Simulation summary

When Ag2CuGeS4 (Pmn21, orthorhombic) is calculated with r2SCAN meta-GGA, the energy above the convex hull is 30 meV/atom, the cohesive energy (E_coh) is 3.45 eV/atom, the DOS at EF is 0.66 per eV per atom, the Sommerfeld parameter γ from the bare DOS at EF is 12.40 mJ/(mol K²) and the mass density is 4.81 g cm⁻³. When the Mg-Pd-Au compound Mg2Pd6Au (P42/mnm, tetragonal) is calculated with r2SCAN meta-GGA, the energy above the convex hull is 0.0 meV/atom, the cohesive energy (E_coh) is 3.95 eV/atom, the DOS at EF is 0.43 per eV per atom, the Sommerfeld parameter γ from the bare DOS at EF is 9.18 mJ/(mol K²), the mass density is 10.55 g cm⁻³ and the spin-orbit-corrected formation energy per atom is -0.457 eV/atom. We ran PBEsol+DMFT on NbCo5 (Cmmm) and found that its Sommerfeld coefficient is 58.722 mJ/(mol K²). When calcium ruthenium trioxide (CaRuO3) (P6322, hexagonal) is calculated with r2SCAN meta-GGA, the energy above the convex hull is 66 meV/atom, the cohesive energy (E_coh) is 5.39 eV/atom, the DOS at EF is 0.28 per eV per atom, the Sommerfeld parameter γ from the bare DOS at EF is 3.25 mJ/(mol K²) and the mass density is 4.71 g cm⁻³. In experiments on CaRuO3 (Pnma), the Sommerfeld coefficient is 84 mJ/(mol K²) (polycrystal, specific heat). When the Mn-Cu-Au-Zn compound MnCuAuZn (F-43m, cubic) is calculated with r2SCAN meta-GGA, the energy above the convex hull is 74 meV/atom, the cohesive energy (E_coh) is 3.16 eV/atom, the DOS at EF is 0.35 per eV per atom, the Sommerfeld parameter γ from the bare DOS at EF is 3.36 mJ/(mol K²), the mass density is 11.06 g cm⁻³ and the spin-orbit-corrected formation energy per atom is -0.169 eV/atom. When the yttrium cobalt silicide YCo2Si2 (I4/mmm, tetragonal) is calculated with PBEsol+DMFT, the Sommerfeld coefficient is 7.785 mJ/(mol K²). When MnAsTe (P21/c, monoclinic) is calculated with r2SCAN meta-GGA, the energy above the convex hull is 102 meV/atom, the cohesive energy (E_coh) is 3.09 eV/atom, the DOS at EF is 0.22 per eV per atom, the Sommerfeld parameter γ from the bare DOS at EF is 1.56 mJ/(mol K²), the mass density is 5.98 g cm⁻³ and the spin-orbit-corrected formation energy per atom is -0.299 eV/atom. When the Zr-Nb compound ZrNb (Imma, orthorhombic) is calculated with PBEsol+DMFT, the Sommerfeld coefficient is 9.260 mJ/(mol K²). In the lab, Nb0.5Zr0.5 (alloy, Im-3m) shows a Sommerfeld coefficient of 8.5 mJ/(mol K²) (polycrystal, arc-melted, annealed at 1000 C).